At the PET-OMat-S (machine-learned potential) level, InY$_3$Zn$_2$ in No. 123 shows a cell volume of 144.8 Å³, a number of formula units Z of 1 and a volume per atom of 24.13 Å³. According to OFR2, InPd$_2$Zr in No. 225 has a cell volume of 280.2 Å³, a number of formula units Z of 4 and a volume per atom of 17.51 Å³. At the r²SCAN+rVV10 level, Cs4AcU3Se8 in R-3m shows a cell volume (hexagonal axes) of 1694 Å³ and a number of atoms in the cell of 48. According to GGA-PBEsol, Bi$_2$S$_3$ in No. 114 has a cell volume of 549.6 Å³, a number of formula units Z of 4 and a volume per atom of 27.48 Å³.